First-principles data

Task: estimate the r²SCAN result for HfCrCo$_4$ (space group No. 216).
Answer: energy above hull 43 meV/atom, cohesive energy 4.92 eV/atom, states at Fermi level 1.23 per eV per atom, unenhanced Sommerfeld coefficient 17.40 mJ/(mol K²), density 9.96 g/cm³ and formation energy with spin-orbit coupling -0.129 eV/atom